Computed values

Compound	Space group	Theory	Remark	Result
TiNbO4	Cmmm	DFT-PBE	-	unit cell volume 136.2 Å³; number of atoms in the cell 12; volume per atom 11.35 Å³
monoclinic SnGeSb2Te2Se3	Cm	DFT (r2SCAN)	-	unit cell volume (Z = 2) 537.6 Å³
monoclinic SnGe2O6	C2	MACE-MPA-0+D3(BJ) (machine-learned potential)	-	unit cell volume (Z = 2) 266.9 Å³
cubic cadmium phosphide	Pn-3m	PBE+D3	-	unit cell volume 239.8 Å³; number of formula units Z 2
Ca2F3Cl	R3m	DFT-PBE	-	unit cell volume (hexagonal axes, 18 atoms) 313.8 Å³
wurtzite BP	P63mc	DFT-PBE	-	unit cell volume 46.81 Å³; number of formula units Z 2
romarchite (stannous oxide)	-	PBE+D3(BJ)	-	unit cell volume 69.23 Å³; number of atoms in the cell 4
hexagonal Nb4AlSnC2	P-6m2	DFT (LDA)	-	unit cell volume (8 atoms) 118.7 Å³
In4GaAs3Sb2	R3m	optB88-vdW	-	unit cell volume (hexagonal axes) 949.7 Å³; number of atoms in the cell 30; volume per atom 31.66 Å³
hexagonal TaAl	P6_3/mmc	DFT-PBEsol	-	unit cell volume (Z = 2) 67.39 Å³
hexagonal Sr3BiN	P6_3/mmc	DFT (r2SCAN)	-	unit cell volume 582.4 Å³; number of formula units Z 4
CoPt3O6	Cmmm	r²SCAN+U	-	unit cell volume 223.6 Å³; number of formula units Z 2
orthorhombic Zr4SiN2	Cmcm	DFT (r2SCAN)	-	unit cell volume (Z = 4) 430.1 Å³
trigonal CoAgAl	P3m1	hybrid DFT (HSE06)	doubtful	unit cell volume (6 atoms) 91.75 Å³
orthorhombic CoCu21Ge3	Cmcm	DFT (r2SCAN)	-	unit cell volume (Z = 4) 1183 Å³; volume per atom 11.83 Å³
trigonal SiSSe	P3m1	r²SCAN+D3(BJ)	-	unit cell volume (Z = 1) 59.19 Å³